Simulation summary

Task: estimate the HSE06 result for Zn-site Li (LiZn) in tetragonal Ba$_{2}$ZnN$_{2}$ in I4/mmm, no. 139.
Answer: transition level above valence band (0/-1) 0.37 eV and transition level below conduction band (0/-1) 0.91 eV

Task: estimate the vdW-DF-cx result for monoclinic LuIn$_{2}$BiTe$_{4}$ in P2/m, no. 10.
Answer: shear modulus (Hill average) 20.87 GPa, Young's modulus (Hill average) 52.64 GPa, Poisson's ratio (Hill average) 0.261, longitudinal speed of sound in a polycrystal 3.022 km/s, transverse speed of sound in a polycrystal 1.719 km/s and elastic Debye temperature 177.3 K

Task: estimate the r²SCAN+rVV10 with HSE06 band edges result for a P antisite on the S site (PS) in rhombohedral HgIn$_{4}$P$_{4}$S in R3m, no. 160.
Answer: transition level above valence band (+1/-1) 0.15 eV and transition level below conduction band (+1/-1) 1.01 eV

Q: What does r2SCAN give for triclinic La$_{3}$(BO$_{3}$)S$_{3}$ in P$\bar{1}$, no. 2?
A: The electron Frohlich coupling is 2.33, the electron polaron binding is 102 meV, the hole Frohlich coupling is 2.52, the hole polaron binding is 110 meV and the mean longitudinal polar phonon is 42 meV.

Task: estimate the HSE06+SOC result for the GaSb/In$_{0.5625}$Al$_{0.4375}$As$_{0.3125}$Sb$_{0.6875}$ heterojunction (substrate: GaSb(001)).
Answer: electron barrier from the first layer into the second -0.0462 eV, hole barrier from the first layer into the second 0.240 eV, calculated first layer's gap 0.589 eV and calculated second layer's gap 0.783 eV

Task: estimate the r²SCAN+rVV10 result for rhombohedral RbKSc$_{2}$Br$_{8}$ in R$\bar{3}$, no. 148.
Answer: energy above hull 114 meV/atom, cohesive energy 3.71 eV/atom and density 3.25 g/cm³

Task: estimate the r²SCAN+rVV10 result for Ba2Pa2Hf2N7 in P-4m2 (remark: the magnetic order is undecided).
Answer: largest atomic moment 0.21 μB, magnetisation 0.05 T and lead of parallel spins over the best other order 0.0 meV per magnetic atom

Q: What does r2SCAN give for tetragonal BaAl in I4/mmm, no. 139?
A: The density of states within about 0.2 eV of the Fermi level is 0.853 states/eV per atom.

Task: estimate the r2SCAN result for NbCrMn4 in F-43m.
Answer: electrons per atom (filled shells, Nb 4d) 4.5, band centre from the Fermi level (filled shells, Nb 4d) -2.24 eV, electrons per atom (filled shells, Cr 3d) 4.9, band centre from the Fermi level (filled shells, Cr 3d) -2.20 eV, electrons per atom (filled shells, Mn 3d) 5.8 and band centre from the Fermi level (filled shells, Mn 3d) -2.61 eV

Q: What does r2SCAN give for orthorhombic Na$_{2}$GeBr$_{2}$Cl$_{2}$ in Cmmm, no. 65 (+3% uniaxial strain along [010])?
A: The energy relative to the unstrained cell is 2.351 meV/atom and the uniaxial stress, positive in tension is 0.898 GPa.

Q: What does r2SCAN give for rhombohedral PuAm$_{6}$O$_{12}$ in R$\bar{3}$, no. 148?
A: The formation energy is -3.3 eV per atom.

Task: estimate the r2SCAN result for monoclinic Hf$_{2}$Au$_{6}$Ga in C2/m, no. 12.
Answer: absorption of a small sphere in water (400 to 700 nm) 14 μm²/μm³ and absorption of a small sphere in water (700 to 1350 nm) 4.7 μm²/μm³

Task: estimate the HSE06+SOC result for hole-type charge carriers in tetragonal KBa$_{4}$Sb$_{3}$O in I4/mcm, no. 140.
Answer: highest power factor over relaxation time (300 K) 10 ×10¹⁰ W/(m K² s), highest power factor over relaxation time (600 K) 13 ×10¹⁰ W/(m K² s) and highest power factor over relaxation time (900 K) 13 ×10¹⁰ W/(m K² s)

Q: What does r2SCAN give for trigonal ScAgAu$_{2}$Zn$_{2}$ in P$\bar{3}$m1, no. 164?
A: The electrons per atom (filled shells, Zn 3d) is 10 and the band centre from the Fermi level (filled shells, Zn 3d) is -7.59 eV.

Task: estimate the r²SCAN+U result for trigonal Zn$_{4}$MnO$_{5}$ in P3m1, no. 156.
Answer: electron effective mass 0.24 electron masses

Task: estimate the r²SCAN+rVV10 result for a-B$_{5}$H$_{24}$Si$_{71}$ (1.995 g/cc) (remark: a learned potential made the glass; the alloy has partly unmixed).
Answer: pressure -0.2 GPa

Task: estimate the PBE0 result for triclinic NdZr$_{15}$O$_{32}$ in P1, no. 1 (remark: 4f levels left out).
Answer: calculated band gap 2.5 eV

Q: What does PBEsol give for RuNiCuAl3 in P4mm?
A: The formation energy is -0.5 eV per atom.

Q: What does r2SCAN give for monoclinic Ce$_{2}$UTaN$_{6}$ in P2$_{1}$/c, no. 14?
A: The magnetisation is 0.085 T and the spin polarisation at Fermi level is 100 %.

Q: What does HSE06 give for Cd substituting for Al in LiHfPtAl in F-43m (1 in 8) (remark: doubtful)?
A: The net spin moment of the cell is 1 μB.

Task: estimate the r2SCAN result for La2Rh3PtIn2 in P3m1.
Answer: states at the Fermi level per eV per atom of its element (La 5d) 0.60, states at the Fermi level per eV per atom of its element (La 4f) 0.043, states at the Fermi level per eV per atom of its element (Rh 4d) 0.43, states at the Fermi level per eV per atom of its element (Pt 5d) 0.16, states at the Fermi level per eV per atom of its element (In 5s) 0.054 and states at the Fermi level per eV per atom of its element (In 5p) 0.40

Q: What does r²SCAN+rVV10 give for the (1 0 $\bar{1}$) triclinic Si$_{24}$TeSe$_{47}$ surface in P1, no. 1?
A: The surface energy is 0.1 J/m².

Task: estimate the r2SCAN result for Ta4MoAs4 in I4/m.
Answer: field gradient Vzz (Ta) -12.0 ×10²¹ V/m², field gradient's asymmetry (Ta) 0.12, quadrupole coupling size (Ta) 921 MHz, highest NQR line (Ta) 197 MHz, field gradient Vzz (Mo) -8.10 ×10²¹ V/m² and field gradient's asymmetry (Mo) 0.00

Task: estimate the HSE06 result for H at an interstitial site ($\mathrm{H_{i}}$) in tetragonal BaCuSeF in P4/nmm, no. 129 (remark: further charges may be stable).
Answer: transition level above valence band (+1/-1) 1.16 eV and transition level below conduction band (+1/-1) 1.38 eV

Task: estimate the r2SCAN result for monoclinic Ba$_{3}$Lu$_{3}$H$_{2}$O$_{6}$F in C2, no. 5.
Answer: magnetic moment 0.0 μB per atom

Task: estimate the r2SCAN result for the (0 0 1) tetragonal NaZnP surface in P4/nmm, no. 129.
Answer: surface energy 0.3 J/m²

Task: estimate the HSE06 result for N-site C (CN) in orthorhombic Ca$_{4}$MgSi$_{2}$N$_{6}$ in Fddd, no. 70 (site 16f at 0.12 0.49 0.12).
Answer: transition level above valence band (+1/0) 0.02 eV, transition level below conduction band (+1/0) 3.63 eV, transition level above valence band (0/-1) 1.19 eV and transition level below conduction band (0/-1) 2.45 eV

Task: estimate the r2SCAN result for monoclinic LaY$_{3}$O$_{6}$ in C2, no. 5.
Answer: refractive indices for light polarised (at θ = 33° from z and φ = 180° from x) 1.955, refractive indices for light polarised (at θ = 57° from z and φ = 0° from x) 1.959 and refractive indices for light polarised (along b) 1.960

Q: What does r2SCAN give for AgMg2InS4 in Cm?
A: The mean on site force constant (Ag) is 49 N/m, the mean on site force constant (Mg) is 107 N/m, the mean on site force constant (In) is 155 N/m and the mean on site force constant (S) is 126 N/m.

Task: estimate the r2SCAN result for orthorhombic ordered W$_{0.1875}$Mo$_{0.8125}$ in Amm2, no. 38.
Answer: absorption of a small sphere in water (400 to 700 nm) 9.0 μm²/μm³ and absorption of a small sphere in water (700 to 1350 nm) 4.8 μm²/μm³

Q: What does r²SCAN+D4 give for HfCl2 in P63/mmc?
A: The barrier to sliding is 0.88 meV/Å² and the barrier to sliding, at the harder gap if there are two is 0.88 meV/Å².

Q: What does r2SCAN give for tetragonal Y$_{2}$CoZn in P4/mmm, no. 123?
A: The volume is 21 Å³ per atom.